First-principles data

* Ti<sub>5</sub>Zr in C2/c, No. 15: r²SCAN elastic tensor component C<sub>44</sub> 54.0 GPa, elastic tensor component C<sub>55</sub> 70.6 GPa, elastic tensor component C<sub>66</sub> 49.7 GPa, elastic tensor component C<sub>15</sub> -23.1 GPa, elastic tensor component C<sub>25</sub> -3.9 GPa, elastic tensor component C<sub>35</sub> -13.9 GPa
* Cu<sub>5</sub>PtSc<sub>6</sub>(0 1 0) in Cmmm, No. 65, slab thickness = 20.5 Å: rMS-RPBEl calculated E<sub>g</sub> 0.00 eV
* FeCo2Ni2 in R3m: MEAM (force field) cell volume per atom 11.2 Å3/atom
* F<sub>5</sub>OSn<sub>2</sub> in C2/m, No. 12: r²SCAN electron effective mass along the b axis 0.45 m0, electron effective mass along a direction 11° from [001] 0.51 m0, m<sub>e</sub>* (11° from a*) 0.60 m0
* HgTe<sub>3</sub>Zn<sub>2</sub> in P3m1, No. 156, shear strain of +3.6% between the [1-100] and [11-20] directions: GGA-PBEsol frequency of the lowest Γ-point optical mode (negative values denote imaginary frequencies) 23.04 cm^-1
* AlPdTe<sub>4</sub> in C2/m, No. 12: PET-OMAD-S (machine-learned potential) ΔH<sub>f</sub> -0.30 eV atom⁻¹
* CuFe<sub>2</sub>Pd<sub>3</sub> in P4/mmm, No. 123: r²SCAN ΔH<sub>f</sub> -0.12 eV atom⁻¹
* NaSr3PtO6 in R-3c: r²SCAN electric field gradient V<sub>zz</sub> at Na -1.40 ×10²¹ V/m², asymmetry parameter of the electric field gradient at Na 0.00, magnitude of the Na quadrupole coupling constant 3.53 MHz, highest-frequency Na NQR line 1.76 MHz, electric field gradient V<sub>zz</sub> at Sr -5.72 ×10²¹ V/m², asymmetry parameter of the electric field gradient at Sr 0.33
* Ge<sub>2</sub>Ir<sub>3</sub>SiTi<sub>3</sub> in P-62m, No. 189: r²SCAN electric field gradient V<sub>zz</sub> at Si -2.55 ×10²¹ V/m², asymmetry parameter of the electric field gradient at Si 0.00
* CoO<sub>4</sub>V in Cmcm, No. 63, calculated at 300 K: r2SCAN+U cutoff frequency for 50% of the phonon heat transport 100 cm^-1, cutoff frequency for 90% of the phonon heat transport 266 cm^-1
* AlCo<sub>2</sub>Rh<sub>3</sub>S<sub>8</sub>(02-21) in R-3m, No. 166: r2SCAN+rVV10 VBM depth below vacuum 5.43 eV
* NaMnFeO5 in Cmc21: r²SCAN modulus of rigidity 52 GPa, E 128 GPa